Simulation summary

| Crystal | Space group | Theory | Result |
|---|---|---|---|
| Mn2NiPd5 | I4/mmm, No. 139 | r2SCAN | unscreened plasma energy of free electrons 5.85 eV; sunlight absorbed by an opaque piece 37 %; daylight through a 10 nm film 19 %; width of hyperbolic range 0.00 eV; mean interband ε2 from 800 to 2500 nm 26 |
| Ba2Pt2Cu | Immm, No. 71 | r2SCAN | unscreened plasma energy of free electrons 3.58 eV; least unscreened plasma energy over polarisations 2.18 eV; lowest plasmon 8.50 eV; sunlight absorbed by an opaque piece 53 %; daylight through a 10 nm film 40 %; width of hyperbolic range 0.00 eV |